{"compound": "4H-SiC–amorphous Hf0.5Sc0.5O1.5N0.17 interface", "method": "r2SCAN", "remark": "a learned potential made the glass", "gate dielectric density [g/cm^3]": 6.571, "optical dielectric constant of the insulator": 4.363}
{"compound": "1L MoSe2–amorphous Al0.5Si0.5O1.27N0.32 interface", "method": "r2SCAN", "remark": "a learned potential made the glass; this method failed its lab check", "gate dielectric density [g/cm^3]": 2.522, "optical dielectric constant of the insulator": 2.599}